Q: What does DFT-PBEsol give for CdZn5O6 (P31m, #157)?
A: The E_form is -1.39 eV per atom.

Q: What does DFT-r2SCAN give for LaPd3Zn2 (P6/mmm, #191)?
A: The DOS at EF is 0.42 per eV per atom.